DFT results

[PBEsol+DMFT] W2Mo2CrN5 (space group P3m1): electronic specific heat coefficient = 33.22 mJ/(mol K²)
[r2SCAN] SrPt2Al2 (space group I4/mmm, #139): energy above the convex hull = 0.0 meV per atom, cohesion energy = 5.14 eV atom⁻¹, density of states at the Fermi energy = 0.41 per eV per atom, bare Sommerfeld coefficient = 4.85 mJ/(mol K²), density = 8.91 g/cm3, formation energy with SOC = -1.050 eV atom⁻¹
[r2SCAN+rVV10] PbTe3 (space group P4/nmm, #129): energy above the convex hull = 90 meV per atom, cohesion energy = 2.81 eV atom⁻¹, density of states at the Fermi energy = 0.46 per eV per atom, bare Sommerfeld coefficient = 4.36 mJ/(mol K²), density = 7.45 g/cm3, formation energy with SOC = -0.125 eV atom⁻¹
[PBEsol+DMFT] FePd2Al3 (space group P-3m1, #164) (remark: not the ground state): electronic specific heat coefficient = 25.884 mJ/(mol K²)
[r2SCAN] Rh2Pt2Cu (space group C2/m): energy above the convex hull = 46 meV per atom, cohesion energy = 5.28 eV atom⁻¹, density of states at the Fermi energy = 1.22 per eV per atom, bare Sommerfeld coefficient = 14.35 mJ/(mol K²), density = 15.68 g/cm3, formation energy with SOC = -0.051 eV atom⁻¹
[r2SCAN] Sc2Zr2SbAs (space group I4mm, #107): energy above the convex hull = 61 meV per atom, cohesion energy = 5.07 eV atom⁻¹, density of states at the Fermi energy = 0.98 per eV per atom, bare Sommerfeld coefficient = 13.80 mJ/(mol K²), density = 6.05 g/cm3, formation energy with SOC = -0.927 eV atom⁻¹
[r2SCAN+rVV10] a-Sn0.76Mg0.18Ga0.06O1.79 (remark: a learned potential made the glass): phonon entropy Sph (T = 300 K) = 2.29 k_B per atom, ZPE = 69.5 meV per atom
[r2SCAN] tricalcium uranate (Ca3UO6) (space group R-3, #148): isochoric heat capacity CV at T = 50 K = 25 J/(mol K), isochoric heat capacity CV at T = 100 K = 83 J/(mol K), isochoric heat capacity CV at T = 200 K = 166 J/(mol K), isochoric heat capacity CV at T = 298 K = 203 J/(mol K), isochoric heat capacity CV at T = 600 K = 236 J/(mol K), isochoric heat capacity CV at T = 1000 K = 244 J/(mol K)
[PBEsol+DMFT] Rh6NiAl5(010) slab (space group Cmmm, #65), 6.3 Å thin film: electronic specific heat coefficient = 34.57 mJ/(mol K²)
[r2SCAN+rVV10] BaLaTe4 (space group C2/m, #12): isochoric heat capacity CV at T = 50 K = 91.2 J/(mol K), isochoric heat capacity CV at T = 100 K = 129.6 J/(mol K), isochoric heat capacity CV at T = 200 K = 144.0 J/(mol K), isochoric heat capacity CV at T = 298 K = 147.0 J/(mol K), isochoric heat capacity CV at T = 600 K = 148.8 J/(mol K), isochoric heat capacity CV at T = 1000 K = 149.4 J/(mol K)
[PBEsol+DMFT] HfTiGaC (space group P-3m1, #164): electronic specific heat coefficient = 3.168 mJ/(mol K²)
[r2SCAN+rVV10] tantalum disulfide (TaS2) (space group Fmm2, #42): energy above the convex hull = 6 meV per atom, cohesion energy = 6.03 eV atom⁻¹, density of states at the Fermi energy = 0.57 per eV per atom, bare Sommerfeld coefficient = 4.05 mJ/(mol K²), density = 6.82 g/cm3, formation energy with SOC = -1.200 eV atom⁻¹ [experiment: TaS2 (1T, P-3m1): Sommerfeld coefficient 1.401 mJ/(mol K²) (powder, quenched; linear fit, large low-T deviation, may include impurity contribution, low-temperature heat capacity); TaS2 (phase not stated): cohesive energy 5.87 eV per atom, formation enthalpy -84.6 kcal/mol (298 K); TaS2 (trigonal): density 7.16 g/cm³ (powder, x-ray diffraction)]
[r2SCAN+rVV10] BaSc2As2 (space group I4/mmm, #139): energy above the convex hull = 70 meV per atom, cohesion energy = 4.63 eV atom⁻¹, density of states at the Fermi energy = 0.38 per eV per atom, bare Sommerfeld coefficient = 4.45 mJ/(mol K²), density = 4.69 g/cm3
[r2SCAN+U] CaNiRhO4 (space group C2/c, #15): energy above the convex hull = 81 meV per atom, density of states at the Fermi energy = 0.14 per eV per atom, bare Sommerfeld coefficient = 2.31 mJ/(mol K²), density = 5.48 g/cm3
[r2SCAN] NiPd2Sn8 (space group P-1, #2): energy above the convex hull = 115 meV per atom, cohesion energy = 3.65 eV atom⁻¹, density of states at the Fermi energy = 0.48 per eV per atom, bare Sommerfeld coefficient = 12.4 mJ/(mol K²), density = 7.76 g/cm3, formation energy with SOC = -0.103 eV atom⁻¹
[r2SCAN, harmonic, at constant volume] CsCl-type RuGa, element: Ru: r2SCAN harmonic phonon heat capacity at 298 K = 47.0 J/(mol K)